{"compound": "Si (111) (Fd3̄m) with a SnO₂ (110) (P4₂/mnm) overlayer, lattice match 4", "method": "r2SCAN+rVV10", "work of separation per unit area [J/m²]": 3.01, "shortest interfacial contact distance [angstrom]": 1.69, "interface dipole potential [eV]": 0.931}
{"compound": "BaTiO₃ (110) (P4mm) with an AlP (110) (F4̄3m) overlayer, lattice match 4", "method": "r2SCAN+rVV10", "work of separation per unit area [J/m²]": 1.20, "shortest interfacial contact distance [angstrom]": 1.63, "interface dipole potential [eV]": 0.603}
{"compound": "Ag₃PS₄ (100) (Pmn2₁) with a BAs (110) (F4̄3m) overlayer, lattice match 2", "method": "r2SCAN+rVV10", "work of separation per unit area [J/m²]": 0.673, "shortest interfacial contact distance [angstrom]": 1.95, "interface dipole potential [eV]": 0.260}
{"compound": "K₂S (110) (Fm3̄m) with a NaAlF₄ (010) (Cmcm) overlayer", "method": "r2SCAN+rVV10", "work of separation per unit area [J/m²]": 0.54, "shortest interfacial contact distance [angstrom]": 2.61, "interface dipole potential [eV]": -0.32}
{"compound": "CuAu (101)/MnP-type NiSi (210) stack", "method": "r2SCAN+rVV10", "interface separation energy [J/m²]": 2.65, "adhesion energy Wad (capped at twice the metal's surface energy) [J/m²]": 2.65, "wetting angle θ [°]": 28, "interfacial separation [angstrom]": 1.59}
{"compound": "4H SiC (112̄0) with a BeAl₂O₄ (101) (Pnma) overlayer", "method": "r2SCAN+rVV10", "work of separation per unit area [J/m²]": 1.97, "shortest interfacial contact distance [angstrom]": 1.68, "interface dipole potential [eV]": -0.374}
{"compound": "Cu (100) (Fm3̄m) with a FePt (001) (P4/mmm) overlayer", "method": "r2SCAN+rVV10", "work of separation per unit area [J/m²]": 3.72, "shortest interfacial contact distance [angstrom]": 2.39, "ΔΦ (film relative to the substrate) [eV]": -0.222}
{"compound": "BiScO₃ (010) (Cc) with an Au (110) (Fm3̄m) overlayer", "method": "r2SCAN+rVV10", "remark": "this method failed a lab check: work of separation", "work of separation per unit area [J/m²]": 1.04}
{"compound": "InGaZnO₄ (112̄0) (R3m) with a V (111) (Im3̄m) overlayer", "method": "r2SCAN+rVV10", "remark": "this method failed a lab check: work of separation", "work of separation per unit area [J/m²]": 3.55}
{"compound": "Rh (111) (Fm3̄m) with a LaMg₂ (111) (Fd3̄m) overlayer", "method": "r2SCAN+rVV10", "work of separation per unit area [J/m²]": 3.94, "shortest interfacial contact distance [angstrom]": 2.37, "ΔΦ (film relative to the substrate) [eV]": -2.11}
{"compound": "ZnS (110) (F4̄3m) with a GeTe (100) (Fm3̄m) overlayer", "method": "r2SCAN+rVV10", "work of separation per unit area [J/m²]": 0.359, "shortest interfacial contact distance [angstrom]": 2.48, "interface dipole potential [eV]": -0.653}
{"compound": "InAs (100) (F4̄3m) with a ScAl₃ (100) (Pm3̄m) overlayer", "method": "r2SCAN+rVV10", "remark": "this method failed a lab check: work of separation", "work of separation per unit area [J/m²]": 1.33}